Simulation summary

formula & symmetry & method & density of states within about 0.2 eV of the Fermi level [states/eV per atom] & shear modulus (Hill average) [GPa] & Young's modulus (Hill average) [GPa] & elastic constant C11 [GPa] & elastic constant C12 [GPa] & elastic constant C13 [GPa] \\
\hline
Ga2 Ge1 Rh2 & P-3m1 & GGA-PBEsol & 0.522 & 48.10 & 131.0 & 217.1 & 118.9 & 130.5 \\